First-principles data

Compound  Symmetry  System  Functional  Result
Y₈PtAs₃Te₄  No. 166  -  r2SCAN+rVV10  electric field gradient (EFG) Vzz at arsenic nuclei -1.18 ×10²¹ V/m²; asymmetry parameter η of the As EFG tensor 0.35; absolute value of eQV_zz/h at the arsenic nucleus 8.87 MHz; As NQR frequency ν_NQR (highest line) 4.52 MHz
NdScBr₃  No. 12  -  r2SCAN+rVV10  ΔEf -1.69 eV/atom
Ga₄TeSe₂S  No. 8  -  rVV10  bulk modulus B0 30 GPa
YNiAl₃  No. 62  uniaxially strained by +1.5% along [010]  PET-OMAD-S (machine-learned potential)  ΔE vs. the undeformed cell 1.666 meV atom⁻¹; uniaxial stress (+ tensile, − compressive) 2.074 GPa